Calculated properties

Task: estimate the vdW-DF result for ZnAuI₃ [No. 12].
Answer: conduction-band effective mass 0.18 mₑ

Q: What does r²SCAN give for Ba₃Te₂O₉ [No. 167]?
A: The conduction-band effective mass is 0.48 mₑ.

Q: What does r²SCAN give for Hf₃Li₁₄Rb₂O₁₄ [No. 71]?
A: The conduction-band effective mass is 0.82 mₑ.

Q: What does r²SCAN+rVV10 give for Y₂SrTe₄ [No. 10]?
A: The conduction-band effective mass is 0.40 mₑ.